Simulation summary

formula	symmetry	theory	theoretical density from the RPA equilibrium volume [g cm⁻³]
UZnBa2O6	#225	derived from the RPA on the volume (on r2SCAN's orbitals)	7.54